{"compound": "Ni3B7O13I", "space_group": "R3c", "system": "temperature: 300", "method": "Boltzmann equation in r2SCAN+U", "mean width of the phonons, as a share of their frequency, in r2SCAN+U at 300 K [%]": 0.9, "share of the lattice thermal conductivity that is tunnelling between modes at 300 K by the Boltzmann equation in r2SCAN+U [%]": 9.27}